Computed values

Task: estimate the r2SCAN+rVV10 result for CrHg2Se6Ta2 (C2/m, #12).
Answer: Cr local moment 2.64 Bohr magnetons and Ta local moment -0.23 Bohr magnetons

Q: What does r2SCAN+rVV10 give for CaCe2Cs2Se6 (C2/m, #12)?
A: The absolute value of the nuclear quadrupole coupling constant of calcium is 0.957 MHz, the highest Ca NQR frequency is 0.204 MHz, the electric field gradient V_zz at Ce is 5.22 ×10²¹ V/m² and the EFG asymmetry parameter η at the Ce site is 0.05.

Task: estimate the DFT-r2SCAN result for CaMgNi4 (F-43m, #216).
Answer: formation enthalpy -0.1 eV/atom

Q: What does r2SCAN+rVV10 give for Sc2SnTe5 (P-1, #2)?
A: The volumetric mass density is 5.70 g cm⁻³, the E_hull (compound itself excluded from the hull) is 26 meV atom⁻¹, the energy of cohesion is 4.00 eV/atom and the Fermi-level density of states is 0.22 per eV per atom.

Q: What does DFT-r2SCAN give for MnS3Y (Pnma, #62)?
A: The computed electronic band gap is 0.0 eV.

Task: estimate the r2SCAN+U result for AgCuIrO4 (Imma).
Answer: electric field gradient V_zz at Ag -4.21 ×10²¹ V/m², EFG asymmetry parameter η at the Ag site 0.91, electric field gradient V_zz at Cu -10.4 ×10²¹ V/m², EFG asymmetry parameter η at the Cu site 0.32, absolute value of the nuclear quadrupole coupling constant of copper 55.5 MHz and highest Cu NQR frequency 28.2 MHz

Q: What does SCAN+rVV10 give for Mn3Si2 (R-3m)?
A: The DOS within ~0.2 eV of E_F is 0.555 states/eV per atom, the spin polarization near E_F is 10.63 % and the largest local magnetic moment (spin contribution) is 1.836 Bohr magnetons.

Task: estimate the DFT-r2SCAN result for Heusler Ag2LiSn (Fm-3m, #225).
Answer: pressure derivative of the highest mode frequency 7.3 cm-1/GPa, Gruneisen parameter of the highest phonon mode 1.88, lowest mode Grüneisen constant from 50 cm-1 upwards 1.88 and modulus of volume elasticity 69 GPa